Computed values

* tetragonal HfO6Pb2Ti (#99): DFT-PBEsol volume of the unit cell (10 atoms) 131.9 Å³
* tetragonal Mg4O5Ta (#87): hybrid DFT (HSE06) volume of the unit cell (20 atoms) 197.0 Å³